First-principles data

Lu₂AgSn (space group Fm-3m), with the lattice vectors of Y₂AgSn by GGA-PBEsol -> λ_e-ph 0.805, electronic mean free path ℓ at 300 K 2.037 nm